* trigonal Ga4V2O9 (P-3c1): r2SCAN+U and HSE06 static dielectric constant κ 23
* Tl2O (R-3m): r2SCAN and r2SCAN+rVV10 static dielectric constant κ 27
* tetragonal lithium oxide (Li2O) (P4_2/mnm), -1.2% biaxial strain parallel to (110): r2SCAN static dielectric constant κ 7; vs experiment: unstrained Li2O (Fm-3m): static permittivity 8.1 (single crystal, 298 K)
* monoclinic CuAg2C3N3S3 (Cm): PBEsol static dielectric constant κ 6
* trigonal SrPtWO6 (P312), in the BaPtWO6 lattice: r2SCAN static dielectric constant κ 17
* monoclinic Cu2C5NH4SCl (Pc): r2SCAN static dielectric constant κ 6
* orthorhombic AgScSnS4 (Imma): r2SCAN static dielectric constant κ 15
* Ra2ZrSnO6 (Fm-3m), +2% biaxial strain in the (001) plane, other dimensions held: PBEsol static dielectric constant κ 30
* triclinic CuNiF5 (P-1): PBEsol+U static dielectric constant κ 9
* trigonal BaMg2BiSb (P3m1): r2SCAN and r2SCAN+rVV10 static dielectric constant κ 15
* cubic SiN2 (Pa-3), -2% axial strain in the [111] direction: r2SCAN+D3(BJ) static dielectric constant κ 10
* wurtzite aluminum antimonide (P6_3mc): r2SCAN and r2SCAN+rVV10 static dielectric constant κ 11; vs experiment: AlSb (F-43m): static permittivity 11 (300 K)